Calculated properties

Compound	Space group	Case	Theory	Result
IrFe2	Cmcm, #63	-	r²SCAN with spin–orbit coupling	MAE/V 2.38 MJ/m³; MAE 0.29 meV per magnetic atom; magnetic anisotropy field H_K 2.9 T; magnetic hardness parameter κ 0.83; theoretical limit of the magnetic energy product (BH)_max 867 kJ/m³; magnetic polarization J (spin only) 2.09 T
ordered Hf0.5Zr0.5O2	Cmmm, #65	conduction electrons	r²SCAN with spin–orbit coupling	maximum PF/τ at 300 K 16 ×10¹⁰ W/(m K² s); maximum PF/τ at 600 K 46 ×10¹⁰ W/(m K² s); maximum PF/τ at 900 K 81 ×10¹⁰ W/(m K² s)